Calculated properties

compound, symmetry, method, states at the Fermi level [per eV per atom]
YZr₂Cu₉, "R-3m, no. 166", r2SCAN meta-GGA, 0.71
MoNi, "P2₁/m, no. 11", r2SCAN meta-GGA, 0.89
MgAgIn, "I4mm, no. 107", r2SCAN meta-GGA, 0.26
Au₂SbSe, "Cm, no. 8", r2SCAN meta-GGA, 0.27
WMn5, F-43m, r2SCAN meta-GGA, 0.69
BaCr₂S₃, "Cmcm, no. 63", r2SCAN meta-GGA, 0.21
ScUSe₃, "Cmcm, no. 63", r2SCAN meta-GGA, 0.10
La₂Pt₂Cu, "Immm, no. 71", r2SCAN meta-GGA, 0.72
Ca2Pd2In, C2/c, r2SCAN meta-GGA, 0.28
La₂Co₃PdAs₄, "P-4m2, no. 115", r2SCAN meta-GGA, 0.39
Sc₄RhIr₃, "I4/mmm, no. 139", r2SCAN meta-GGA, 0.24
Cu2RhGa, F-43m, r2SCAN meta-GGA, 0.44
Ti5As3, Pnma, r2SCAN meta-GGA, 0.72
Sc₂GeP, "Cmcm, no. 63", r2SCAN meta-GGA, 0.32
LaPd4Bi, F-43m, r2SCAN meta-GGA, 1.22
Y2Rh5CuSi2, P4/mbm, r2SCAN meta-GGA, 0.36
NbCo, "R-3m, no. 166", r2SCAN meta-GGA, 0.88
Ba₂MgAg₃Zn₄, "P-4m2, no. 115", r2SCAN meta-GGA, 0.51
ScMn₆Sn₂Ge₄, "P6/mmm, no. 191", r2SCAN meta-GGA, 0.33
RhCu₅Zn₆, "Cmmm, no. 65", r2SCAN meta-GGA, 0.31
Y₂MgFeC, "P4/mmm, no. 123", r2SCAN meta-GGA, 0.70
LaMgIn, Imma, r2SCAN meta-GGA, 0.52
CaLa3O4Se3, Amm2, r2SCAN meta-GGA, 0.13
In₇Sb, "Fm-3m, no. 225", r2SCAN meta-GGA, 0.41